compound & symmetry & case & method & γ_avg [J/m²] & mean direction-averaged surface stress (tensile positive) [N/m] \\
\hline
Y8SiTe4Se3 & R-3m & (0001) surface, ending in 4 Y over SiSe3 and, on the other side, ending in 4 Te over 4 Y & r²SCAN+rVV10 & 1.34 & 0.4 \\
Pd₃Te₄ & No. 12 & (0 0 1) facet, top layer half a plane of Pd, then Te & r²SCAN & 0.52 & 1.1 \\